Calculated properties

Compound, Space group, System, Theory, Energy of the first inflection in the oxygen K-edge XANES calculated with HSE06 [eV], O K-edge first-peak energy (HSE06) [eV], HSE06 absorption cross section at the first O K-edge peak [Mb], Energy of the strongest O K-edge peak (HSE06) [eV]
Cu2(NH3)4SO4, P-421c, "element: O, hole: whole", "HSE06, with a whole hole", 535.1, 536.1, 2.255, 536.1